{"formula": "Pd2Ag2Ga", "sg": "#69", "xc": "DFT-HSE06", "volume of the conventional unit cell [Å³]": 316.6, "number of formula units Z": 4}
{"formula": "Hg3P2", "sg": "#224", "xc": "PET-MAD-S 1.6 (machine-learned potential)", "volume of the conventional unit cell [Å³]": 247.5, "number of atoms in the cell": 10}
{"formula": "CdO", "sg": "#140", "xc": "DFT-r2SCAN", "volume of the conventional unit cell (16 atoms) [Å³]": 274.7, "volume per atom [Å³]": 17.17}
{"formula": "Ga7N3Sb3As", "sg": "#1", "xc": "DFT-r2SCAN", "volume of the conventional unit cell (Z = 1) [Å³]": 265.8}